Simulation summary

We ran PBEsol on CrCoGe in Cmcm and found that its total magnetic moment per atom is 0.74 μB/atom.
When LiUAsO in P4/nmm is calculated with r2SCAN, the total magnetic moment per atom is 0.50 μB/atom.
We ran LDA on BaGd2O3 in P-3m1 (remark: not the ground state) and found that its total magnetic moment per atom is 2.27 μB/atom.
When Na3CrF6 (trisodium hexafluorochromate) in R-3 is calculated with HSE06 (remark: the magnetic order is undecided), the total magnetic moment per atom is 0.30 μB/atom.
We ran r2SCAN on Sr2PtAlO6 in P-1 and found that its total magnetic moment per atom is 0.00 μB/atom.
When Ti2ZrMoS8 in P2/m (-0.75% uniaxial strain along [100]) is calculated with HSE06, the total magnetic moment per atom is 0.17 μB/atom.
When NaAgMnTe3 in P21/m is calculated with r2SCAN+rVV10, the total magnetic moment per atom is 0.54 μB/atom.
We ran optB88-vdW on MnSnS4 in P2/m (+4.5% shear strain between [010] and [001]) and found that its total magnetic moment per atom is 0.49 μB/atom.
We ran r2SCAN on FePd6Bi in Fm-3m and found that its total magnetic moment per atom is 0.00 μB/atom.
When MgNi3F8 in R-3m is calculated with r2SCAN+U+rVV10, the total magnetic moment per atom is 0.50 μB/atom.
We ran HSE06 on a (110)-oriented Sc4NbCo5 surface in P4/mmm (8.7 Å film) and found that its total magnetic moment per atom is 0.29 μB/atom.
We ran r2SCAN+U on Sr3FeTiO7 in I4mm and found that its total magnetic moment per atom is 0.33 μB/atom.
When BC19N4 in Cm is calculated with r2SCAN+U+rVV10, the total magnetic moment per atom is 0.00 μB/atom.
We ran r2SCAN on Co2Ni in Pnma and found that its total magnetic moment per atom is 1.45 μB/atom.
We ran r2SCAN on I-type YbIr2Si2 and found that its total magnetic moment per atom is 0.05 μB/atom.
When NaPt4Cd8 in I4/mmm is calculated with r2SCAN, the total magnetic moment per atom is 0.00 μB/atom.